We ran MACE-MPA-0+D3(BJ) (machine-learned potential) on PbIn2O4 [No. 227] and found that its unit cell volume (Z = 8) is 879.5 Å³ and its volume per atom is 15.71 Å³.

We ran r2SCAN meta-GGA on TiV2C [No. 63] and found that its unit cell volume (16 atoms) is 183.2 Å³ and its volume per atom is 11.45 Å³.

We ran MACE-MPA-0 (machine-learned potential) on Ge2C [No. 141] (remark: doubtful: it relaxed to a cell whose proportions differ from the given one's by over 8%) and found that its unit cell volume (12 atoms) is 180.8 Å³.

When BaLaAg2Sb2 [P-3m1] is calculated with WC, the unit cell volume is 170.5 Å³ and the number of formula units Z is 1.

We ran r2SCAN meta-GGA on potassium trifluorostannate(II) [No. 161] and found that its unit cell volume (hexagonal axes) is 591.9 Å³ and its number of formula units Z is 6.

When Mn2FeNi [No. 25] is calculated with DFT-LDA, the unit cell volume (4 atoms) is 39.50 Å³ and the volume per atom is 9.875 Å³.

We ran PET-OMat-S (machine-learned potential) on Sc3InN4 [No. 221] and found that its unit cell volume is 95.52 Å³ and its number of atoms in the cell is 8.

We ran r2SCAN meta-GGA on B2AlIn5Sb4As4 [No. 44] and found that its unit cell volume is 847.5 Å³ and its number of atoms in the cell is 32.

We ran r2SCAN meta-GGA on Sr3Tm2Si5 [No. 11] and found that its unit cell volume (40 atoms) is 994.8 Å³.

When AlB2-type CaGa2 is calculated with TPSS, the unit cell volume is 68.07 Å³ and the number of atoms in the cell is 3.

When LuAlLa6O2 [No. 51] is calculated with DFT (PBEsol), the unit cell volume (Z = 2) is 506.5 Å³.

We ran SevenNet-0 (machine-learned potential) on hexagonal germanium oxide and found that its unit cell volume is 128.9 Å³ and its number of formula units Z is 3.

When ScSbF6 [Pna21] is calculated with r2SCAN meta-GGA, the unit cell volume is 502.7 Å³ and the number of formula units Z is 4.

We ran r2SCANh on Na3TeH [No. 221] and found that its unit cell volume (5 atoms) is 103.9 Å³.

We ran r2SCAN meta-GGA on SrMgCu2Zn2 [P-3m1] and found that its unit cell volume (Z = 1) is 116.1 Å³.

When silicon dioxide [No. 14] is calculated with vdW-DF3-opt1, the unit cell volume (24 atoms) is 321.2 Å³ and the volume per atom is 13.39 Å³.

We ran DFT (PBE) on Mn3Fe [No. 194] and found that its unit cell volume is 84.72 Å³ and its number of formula units Z is 2.

We ran rev-vdW-DF2 on Au2WS4 [No. 46] and found that its unit cell volume (28 atoms) is 632.7 Å³.

We ran r2SCANh on Zr3WN6 [Ia-3] and found that its unit cell volume is 992.8 Å³ and its number of atoms in the cell is 80.

We ran HISS on SrCd3Au4 [No. 156] and found that its unit cell volume is 184.5 Å³ and its number of formula units Z is 1.

When CuHg2InTe4 [No. 8] is calculated with r2SCAN+SOC, the unit cell volume (Z = 2) is 522.4 Å³ and the volume per atom is 32.65 Å³.

When CaPbS2 [No. 123] is calculated with r2SCAN meta-GGA, the unit cell volume (Z = 1) is 100.3 Å³.

We ran r2SCAN meta-GGA on Zr3PbC [No. 62] and found that its unit cell volume is 386.0 Å³, its number of formula units Z is 4 and its volume per atom is 19.30 Å³.

When ScGaN2 [No. 156] is calculated with DFT (PBE), the unit cell volume is 52.91 Å³, the number of formula units Z is 1 and the volume per atom is 13.23 Å³.